Simulation summary

Task: estimate the r2SCAN result for AgInMg<sub>2</sub>S<sub>4</sub> (space group #31).
Answer: unit-cell volume (Z = 2) 378.6 Å³ and volume per atom 23.66 Å³

Task: estimate the MACE-MPA-0 (machine-learned potential) result for W3MoCr2 (space group P4/mmm).
Answer: unit cell volume 87.27 Å³ and number of formula units Z 1

Q: What does PET-OMat-S+D3(BJ) (machine-learned potential) give for niobium diarsenide (space group #12)?
A: The cell volume is 213.3 Å³ and the number of atoms in the cell is 12.

Q: What does PBE give for orthorhombic tridymite (silicon dioxide) (space group #20)?
A: The volume of the unit cell (24 atoms) is 372.0 Å³.

Q: What does HSE06 give for CuRh<sub>2</sub>V (space group #225)?
A: The unit-cell volume is 205.5 Å³, the number of atoms in the cell is 16 and the volume per atom is 12.84 Å³.

Q: What does PBE give for LiCd2 (space group P6/mmm)?
A: The unit-cell volume is 63.07 Å³ and the number of atoms in the cell is 3.

Q: What does PET-OMAD-S (machine-learned potential) give for HgSe<sub>4</sub>SiZn (space group #82)?
A: The unit cell volume is 337.4 Å³ and the number of formula units Z is 2.

Task: estimate the LDA result for Mg6In2O (space group P4/mmm).
Answer: unit cell volume 163.2 Å³ and number of atoms in the cell 9

Q: What does PBE+D4 give for AgAl (space group #12)?
A: The unit-cell volume is 130.8 Å³ and the number of formula units Z is 4.

Task: estimate the OFR2 result for AgCuCdSiTe4 (space group I-4).
Answer: unit cell volume (Z = 2) 463.0 Å³ and volume per atom 28.94 Å³

Task: estimate the r²SCAN+U result for La11V12O36 (space group P1).
Answer: unit cell volume (59 atoms) 714.5 Å³

Q: What does r²SCAN+rVV10 give for Al<sub>2</sub>Ge<sub>2</sub>SrTe<sub>3</sub>Y<sub>2</sub> (space group #8)?
A: The volume of the conventional unit cell (60 atoms) is 1710 Å³.